First-principles data

| Crystal | Space group | Method | Remark | Total magnetic moment per formula unit [μB] |
|---|---|---|---|---|
| FeAlGe | Pnma | DFT (PBEsol) | another spin order may be lower | 1.00 |
| orthorhombic AlBr6Cu2 | Ibam | r2SCAN+rVV10 | - | 1.00 |
| cubic C4H12Br4FeAs | F-43m | PBEsol+SOC | another spin order may be lower | 4.99 |
| LiNbI2Br4 | C2 | HSEsol | - | 0.00 |